At the r2SCAN level, trigonal ordered GaP₀.₇₅As₀.₂₅ (space group P3m1) (+1% isotropic strain within the (11-20) plane) shows a lattice strain perpendicular to the (11-20) planes of -0.486 %.